Task: estimate the r2SCAN + spin-orbit coupling result for In5As3Se3 (No. 25) (remark: The undoped crystal's own electrons and holes change the coefficient by 10 μV/K or more up to 10¹⁹ per cm³ at 600 K and up to 10¹⁹ at 900 K, and the second set's often at heavier doping and lower temperature too. Those values, of which some even have their sign reversed, hang on the gap, and on giving electrons and holes the same relaxation time. r2SCAN usually makes a gap too narrow. HSE06 gives these bands a gap of 0.85 eV).
Answer: undoped thermopower S at 300 K with relaxation time inversely proportional to the DOS -649 μV K⁻¹, undoped thermopower S at 600 K with relaxation time inversely proportional to the DOS -307 μV K⁻¹ and undoped thermopower S at 900 K with relaxation time inversely proportional to the DOS -201 μV K⁻¹

Task: estimate the HSE06 + spin-orbit coupling result for GaSe2 (No. 2).
Answer: σ/τ (undoped, 900 K) 0.0033 ×10¹⁸ per Ω m s

Q: What does PBEsol give for TaMoSi (No. 69) (remark: without LO-TO splitting)?
A: The highest-frequency Γ mode without LO–TO splitting is 457 cm⁻¹.

Q: What does r2SCAN give for the (10-1) surface plane of CsLa(SO4)2 (No. 14) (terminated by Cs (out of CsLaO), with O, O, O, S, LaO (out of CsLaO) and 2 O beneath)?
A: The Cs surface-atom displacement along the outward normal, referenced to the slab center is -0.28 Å.